Simulation summary

Formula; Space group; System; Method; Average surface energy [J m⁻²]; Half the trace of the mean surface stress tensor (tensile positive) [N/m]
BiRu2O7(011) slab; I212121; terminated by half a plane of O over O, pattern: 1 of 2 that end so; r²SCAN; 0.64; 0.8
Cr2N(11-21) slab; P-31m; terminated by 3 Cr over 2 N and, on the other side, terminated by N over 3 Cr; r²SCAN; 1.75; 0.2
Ca2RhZn3(0001) slab; R-3m; terminated by Ca over Rh and, on the other side, terminated by 3 Zn over Ca; r²SCAN; 1.09; 0.6
CaPdAgGe2(001) slab; I-4m2; terminated by half a plane of Ge over Ca and, on the other side, terminated by half a plane of Ge over PdAg; r²SCAN; 1.06; 0.6
Sn3Te4(01-12) slab; R-3m; terminated by 2 Te over Sn and, on the other side, terminated by Sn over 2 Te; r²SCAN+rVV10; 0.44; 0.4
ordered MgTe0.5Se0.5(11-3) slab; Cm; terminated by Mg2TeSe over Mg2TeSe; r²SCAN+rVV10; 0.53; 0.1
TmMnGe(0001) slab; P-62m; terminated by Tm3Ge over Mn3Ge2 and, on the other side, terminated by Mn3Ge2 over Tm3Ge; r²SCAN; 1.62; 1.3
NdOs4P12; Im-3; (110) surface, ending in 2 P over Os2P2 and, on the other side, ending in P over 2 P; r²SCAN; 1.68; -0.4
spinel Ni3O4(100) slab; -; terminated by Ni over Ni2O4 and, on the other side, terminated by Ni2O4 over Ni; r²SCAN; 1.19; 1.3
LaPdAsO(001) slab; P4/nmm; terminated by La over 2 O and, on the other side, terminated by As over 2 Pd; r²SCAN; 0.98; -1.2
LiBa3Ru2O9(001) slab; Cmcm; terminated by Li over BaO3 and, on the other side, terminated by BaO3 over Ru; r²SCAN; 0.59; 0.1
Ag2ZnSnTe2S2; Fmm2; (001) surface, ending in half a plane of Ag over 2 S and, on the other side, ending in half a plane of Ag over 2 Te; r²SCAN+rVV10; 0.48; -0.4
ZnVSF5(100) slab; P-1; terminated by F over S and, on the other side, terminated by F over F; r²SCAN; 0.26; 0.1
CaPd2As2(001) slab; I4/mmm; terminated by Ca over As and, on the other side, terminated by As over 2 Pd; r²SCAN; 0.90; 0.6
Yb2Sn; P63/mmc; (0001) surface, ending in Yb over YbSn and, on the other side, ending in YbSn over Yb; r²SCAN; 0.91; 0.7
Ba2Ca2BiSbS(112) slab; I4mm; terminated by half a plane of S over Bi and, on the other side, terminated by half a plane of S over Sb; r²SCAN+rVV10; 0.74; 0.3